compound	symmetry	system	method	frequency below which heat is carried in 100 nm grains (50%) [cm-1]	frequency below which heat is carried in 100 nm grains (90%) [cm-1]
rhombohedral CaBiO3	R3	300 K	DFT (r2SCAN)	56	183
BaGa2As2	P21/c	at 300 K	r2SCAN+rVV10	42	92
trigonal Li2MnO2	P-3m1	300 K	r2SCAN+U	119	370
orthorhombic MnInGaO4	Imma	300 K	r2SCAN+U	91	234